{"formula": "Cd3AsI2Br", "sg": "Pm", "xc": "r2SCAN+rVV10", "minimum cadmium–arsenic bond distance d_min [Å]": 2.54, "minimum cadmium–bromine bond distance d_min [Å]": 2.64, "minimum cadmium–iodine bond distance d_min [Å]": 2.93}
{"formula": "tetragonal Ta₂S₈At", "sg": "I422, no. 97", "xc": "r2SCAN+rVV10", "NN S–S separation [Å]": 2.13, "minimum tantalum–sulfur bond distance d_min [Å]": 2.46, "minimum sulfur–astatine bond distance d_min [Å]": 3.23}
{"formula": "monoclinic ordered W₀.₂₅Mo₀.₇₅", "sg": "C2/m, no. 12", "xc": "r²SCAN", "NN Mo–Mo separation [Å]": 2.73, "minimum tungsten–molybdenum bond distance d_min [Å]": 2.73}
{"formula": "hexagonal ordered CaAs₀.₅P₀.₅", "sg": "P-6m2, no. 187", "xc": "r2SCAN+rVV10", "NN P–P separation [Å]": 2.35, "NN As–As separation [Å]": 2.60, "minimum calcium–phosphorus bond distance d_min [Å]": 2.85, "minimum calcium–arsenic bond distance d_min [Å]": 2.91}
{"formula": "UBr2F2", "sg": "C2/m", "xc": "r2SCAN+rVV10", "minimum uranium–fluorine bond distance d_min [Å]": 2.26, "minimum uranium–bromine bond distance d_min [Å]": 2.66}
{"formula": "hexagonal SrMg₂In₃", "sg": "P6₃/mmc, no. 194", "xc": "r²SCAN", "minimum magnesium–indium bond distance d_min [Å]": 3.05, "minimum strontium–indium bond distance d_min [Å]": 3.38}
{"formula": "rhombohedral Li₄Mn₃NbS₈", "sg": "R-3m, no. 166", "xc": "r²SCAN", "minimum manganese–sulfur bond distance d_min [Å]": 2.46, "minimum niobium–sulfur bond distance d_min [Å]": 2.48, "minimum lithium–sulfur bond distance d_min [Å]": 2.58}
{"formula": "HfTi6Mn2", "sg": "C2/m", "xc": "r²SCAN", "minimum titanium–manganese bond distance d_min [Å]": 2.50, "minimum hafnium–manganese bond distance d_min [Å]": 2.77}
{"formula": "rhombohedral Ni₂ScSnO₆", "sg": "R3, no. 146", "xc": "r2SCAN+U", "minimum nickel–oxygen bond distance d_min [Å]": 1.99, "minimum tin–oxygen bond distance d_min [Å]": 2.03, "minimum scandium–oxygen bond distance d_min [Å]": 2.06}
{"formula": "monoclinic C₁₆H₁₆BrNO₄", "sg": "Cc, no. 9", "xc": "r2SCAN+rVV10", "minimum hydrogen–nitrogen bond distance d_min [Å]": 1.02, "minimum carbon–hydrogen bond distance d_min [Å]": 1.08, "minimum carbon–oxygen bond distance d_min [Å]": 1.24, "NN C–C separation [Å]": 1.39, "minimum carbon–bromine bond distance d_min [Å]": 1.90}
{"formula": "Pd2Te3Se", "sg": "C2/m", "xc": "r2SCAN+rVV10", "minimum palladium–selenium bond distance d_min [Å]": 2.53, "minimum palladium–tellurium bond distance d_min [Å]": 2.66}
{"formula": "monoclinic Cu₂TiF₈", "sg": "C2/m, no. 12", "xc": "r2SCAN+U", "minimum copper–fluorine bond distance d_min [Å]": 1.86, "minimum titanium–fluorine bond distance d_min [Å]": 1.87}